Formula & Space group & Method & Result \\
\hline
orthorhombic Hf2TaTiV4Ge4 & #38 & DFT-r2SCAN & unit cell volume 377.7 Å³; number of atoms in the cell 24 \\
orthorhombic NbMoAs2 & #25 & PET-OMAD-S (machine-learned potential) & volume of the conventional unit cell (4 atoms) 65.55 Å³ \\